Computed values

* La$_{3}$CSb (P6$_{3}$/mmc): r2SCAN meta-GGA magnetic moment 1.03 μB/formula unit
* ThOsP (I41md): r2SCAN meta-GGA magnetic moment 0.00 μB/formula unit
* VPt$_{7}$ (I4/mmm): r2SCAN meta-GGA magnetic moment 1.27 μB/formula unit
* VReSe$_{4}$ (P$\bar{6}$m2): rev-vdW-DF2 (remark: another spin order may be lower) magnetic moment 0.98 μB/formula unit